Computed values

According to r2SCAN meta-GGA, the (010) surface plane of Ti2ErNaO6 (Pmn2_1) has a surface energy of 1.05 J/m2.